{"formula": "Cl5KMnSn", "sg": "C2/c, no. 15", "xc": "r²SCAN+U+rVV10", "formation energy [eV per atom]": -1.5}
{"formula": "In2TiZn", "sg": "P4/mmm, no. 123", "xc": "DFT-r2SCAN", "formation energy [eV per atom]": -0.2}
{"formula": "AuTa", "sg": "P4/nmm, no. 129", "xc": "DFT-HSE06", "formation energy [eV per atom]": -0.1}
{"formula": "Ni2NbO5", "sg": "Pbcn", "xc": "DFT-HSE06", "formation energy [eV per atom]": -1.9}
{"formula": "Ba2Se", "sg": "P-3m1, no. 164", "xc": "r²SCAN+rVV10", "formation energy [eV per atom]": -1.5}
{"formula": "Ca3Er2N6U", "sg": "C2/m, no. 12", "xc": "DFT-r2SCAN", "formation energy [eV per atom]": -1.7}
{"formula": "SrCaV2O7", "sg": "C2", "xc": "DFT-PBEsol", "formation energy [eV per atom]": -2.8}
{"formula": "In2Ni9Zn", "sg": "P4/mmm, no. 123", "xc": "DFT-r2SCAN", "remark": "doubtful: it includes the strain energy of another functional's geometry", "formation energy [eV per atom]": -0.1}
{"formula": "Al2FePd", "sg": "P4/mmm, no. 123", "xc": "RPA@PBEsol", "remark": "doubtful: it includes the strain energy of another functional's geometry", "formation energy [eV per atom]": -0.6}
{"formula": "Ca2GePt", "sg": "Amm2, no. 38", "xc": "DFT-r2SCAN", "formation energy [eV per atom]": -0.9}
{"formula": "F2OTh", "sg": "Pmmn, no. 59", "xc": "DFT-PBEsol", "formation energy [eV per atom]": -3.9, "lab value": "F2OTh (phase not stated): formation enthalpy -401 kcal/mol (298 K)"}
{"formula": "delafossite AlAuO2", "sg": "R-3m, no. 166", "xc": "DFT-HSE06", "formation energy [eV per atom]": -1.9}
{"formula": "Sc6C2O2N", "sg": "C2/m", "xc": "DFT-r2SCAN", "formation energy [eV per atom]": -2.0}
{"formula": "Ni6In2N", "sg": "P4/mmm", "xc": "DFT-r2SCAN", "formation energy [eV per atom]": -0.1}
{"formula": "La2NaO6Rh", "sg": "P21/c, no. 14", "xc": "DFT-r2SCAN", "formation energy [eV per atom]": -2.5}
{"formula": "Ac6P5", "sg": "C2/m, no. 12", "xc": "DFT-r2SCAN", "formation energy [eV per atom]": -1.6}
{"formula": "Co2GeNi2Ti", "sg": "P4mm, no. 99", "xc": "DFT-r2SCAN", "remark": "doubtful: it relaxed to a cell whose proportions differ from the given one's by over 8%", "formation energy [eV per atom]": 0.0}
{"formula": "As2Cd2Ge2PSb", "sg": "C2, no. 5", "xc": "DFT-r2SCAN", "formation energy [eV per atom]": -0.1}
{"formula": "CrCs2N5O15", "sg": "P3221, no. 154", "xc": "r²SCAN+U", "formation energy [eV per atom]": -0.9}
{"formula": "CaS4Y2", "sg": "Pnma, no. 62", "xc": "DFT-r2SCAN", "formation energy [eV per atom]": -2.4}
{"formula": "Ba3Ge2Si2", "sg": "Immm", "xc": "DFT-r2SCAN", "formation energy [eV per atom]": -0.6}
{"formula": "BaPb3Te4", "sg": "Cmmm, no. 65", "xc": "r²SCAN+rVV10", "formation energy [eV per atom]": -0.9}
{"formula": "Ba2Bi2KO7", "sg": "I4mm, no. 107", "xc": "DFT-r2SCAN", "formation energy [eV per atom]": -1.9}
{"formula": "BaGa2InMg", "sg": "I-4m2, no. 119", "xc": "DFT-r2SCAN", "formation energy [eV per atom]": -0.5}